Calculated properties

compound; method; remark; Fermi level at 300 K [eV]
cubic GaN, doped with 10^16.5 cm⁻³ Mg, grown at 1350 °C with anion share 1 and 10^0 bar of hydrogen, annealed at 900 °C; r2SCAN; hydrogen from H2 or its compound with the anion, whichever gives it the lower chemical potential; 0.211